Q: What does GGA-PBEsol give for cubic ZrCo2 in Fd-3m, cubic?
A: The cell volume V (Z = 8) is 314.8 Å³ and the volume per atom is 13.12 Å³.

Q: What does optB88-vdW give for cubic CsNbN2 in Fd-3m, cubic?
A: The unit-cell volume is 714.3 Å³ and the number of formula units Z is 8.